Simulation summary

SrIr₂Zn₅ (Immm) | DFT-r2SCAN | energy above hull 76 meV/atom | cohesive energy 3.20 eV/atom | states at Fermi level 0.35 per eV per atom | unenhanced Sommerfeld coefficient 6.64 mJ/(mol K²) | density 8.67 g/cm³ | formation energy with spin-orbit coupling -0.264 eV/atom